Computed values

compound & space group & method & Te–neighbour distance averaged over the 4 closest atoms [Å] & Se–neighbour distance averaged over the 4 closest atoms [Å] \\
\hline
SnCdLi$_2$TeSe$_3$ & Cm & HSE06 & 2.756 & 2.582 \\